Computed values

MACE-MPA-0 (machine-learned potential) predicts that monoclinic AlIn₂BNP₃ (space group Cm) has a volume of the unit cell of 295.3 Å³ and a number of atoms in the cell of 16.
r2SCAN+rVV10 gives Cu2BeI4 (space group I-4) a volume of the unit cell (14 atoms) of 395.4 Å³.
PBEsol predicts that IrCuAl2 (space group P4/mmm) has a volume of the unit cell of 52.52 Å³, a number of formula units Z of 1 and a volume per atom of 13.13 Å³.
PBEsol predicts that orthorhombic FeB (space group Cmcm) has a volume of the unit cell of 62.02 Å³, a number of atoms in the cell of 8 and a volume per atom of 7.753 Å³.
PBEsol+D3(BJ) predicts that GaAs has a volume of the unit cell (Z = 4) of 180.3 Å³ and a volume per atom of 22.54 Å³.
LDA gives CdZnSSe (space group P3m1) a volume of the unit cell of 89.92 Å³, a number of formula units Z of 1 and a volume per atom of 22.48 Å³.
OFR2 gives In4AsP3 (space group Pm-3m) a volume of the unit cell of 168.4 Å³ and a number of formula units Z of 1.
PET-MAD-S 1.6+D3(BJ) (machine-learned potential) predicts that tetragonal CS₂ (space group P4₂/mnm) (remark: doubtful: it relaxed to a cell whose proportions differ from the given one's by over 8%) has a volume of the unit cell (6 atoms) of 159.5 Å³.
r²SCAN predicts that SnSi7 (space group P-4m2) has a volume of the unit cell of 173.6 Å³ and a number of atoms in the cell of 8.
PET-OMat-S (machine-learned potential) predicts that rhombohedral ZnGaAsS (space group R3m) has a volume of the unit cell (hexagonal axes, 12 atoms) of 265.6 Å³ and a volume per atom of 22.13 Å³.
r2SCAN+SOC gives cubic RuPtZnAl (space group F-43m) a volume of the unit cell of 217.0 Å³ and a number of formula units Z of 4.
PET-MAD-S 1.6 (machine-learned potential) gives Tl2InH3F6 (space group C2/m) a volume of the unit cell of 458.0 Å³ and a number of formula units Z of 2.
r²SCAN gives B6O (space group R-3m) a volume of the unit cell (hexagonal axes) of 307.5 Å³ and a number of atoms in the cell of 42.
r²SCAN predicts that tetragonal ThFeCH (space group P4₂/mmc) has a volume of the unit cell (8 atoms) of 105.0 Å³.
LDA gives cubic Sc₃YN (space group Pm-3m) a volume of the unit cell of 92.92 Å³, a number of formula units Z of 1 and a volume per atom of 18.58 Å³.
sX-LDA gives H4SnNBr3 (space group R3) a volume of the unit cell (hexagonal axes) of 557.1 Å³ and a number of formula units Z of 3.
LDA predicts that trigonal Ga₃AlN₂Sb₂ (space group P3m1) has a volume of the unit cell of 138.7 Å³ and a number of formula units Z of 1.
HSE06 gives tetragonal TaPd (space group P4/nmm) a volume of the unit cell of 65.38 Å³, a number of formula units Z of 2 and a volume per atom of 16.34 Å³.
PBEsol predicts that tetragonal BaSrHf₂O₆ (space group P4/mmm) has a volume of the unit cell of 141.0 Å³ and a number of formula units Z of 1.
r2SCAN+U predicts that triclinic NiP₂O₇ (space group P-1) has a volume of the unit cell (20 atoms) of 257.2 Å³.
r²SCAN gives CsAlSe3 (space group Cc) a volume of the unit cell (20 atoms) of 678.5 Å³.
OFR2 predicts that cubic CaYIr₄ (space group F-43m) has a volume of the unit cell (Z = 4) of 422.5 Å³.
MACE-MPA-0 (machine-learned potential) gives RuIrCo6 (space group Pmm2) a volume of the unit cell of 95.61 Å³ and a number of formula units Z of 1.
r²SCAN predicts that rhombohedral Ti₂Pt₃Cu₃ (space group R32) has a volume of the unit cell (hexagonal axes) of 343.1 Å³ and a number of atoms in the cell of 24.